At the DFT (r2SCAN) level, Al6CoGa2 in Immm, #71 shows a cell volume (18 atoms) of 305.1 Å³ and a volume per atom of 16.95 Å³. At the hybrid DFT (HSE06) level, CsKMgSe2 in I-4m2, #119 shows a cell volume of 357.2 Å³ and a number of formula units Z of 2. At the DFT (r2SCAN) level, HfTa4Fe5 in P4/mmm shows a cell volume of 145.8 Å³ and a number of atoms in the cell of 10. At the revTPSS level, CdHfN2 in R-3m shows a cell volume (hexagonal axes) of 151.9 Å³, a number of formula units Z of 3 and a volume per atom of 12.66 Å³. At the r2SCANh level, Ba12Lu5Bi9O42 in C2/m shows a cell volume (136 atoms) of 2115 Å³ and a volume per atom of 15.55 Å³. According to DFT (r2SCAN), Ag2Au4Y in I4/mmm, #139 has a cell volume (Z = 2) of 271.2 Å³. According to r2SCAN+U, InNbF6 in R-3 has a cell volume (hexagonal axes, 24 atoms) of 453.6 Å³. According to revPBE0, Ba6Se3Te2S in C2/m has a cell volume of 939.2 Å³ and a number of formula units Z of 2. According to PET-OMat-S (machine-learned potential), AgCoGeSi in Pmc21, #26 has a cell volume (Z = 2) of 121.7 Å³ and a volume per atom of 15.21 Å³. At the DFT (LDA) level, O2Ti in P3221, #154 shows a cell volume of 173.1 Å³ and a number of atoms in the cell of 9. At the DFT (r2SCAN) level, MoRh4 in I4/m, #87 shows a cell volume of 140.2 Å³, a number of formula units Z of 2 and a volume per atom of 14.02 Å³. At the optB88-vdW level, SSeW in R3m, #160 shows a cell volume (hexagonal axes, Z = 3) of 178.4 Å³.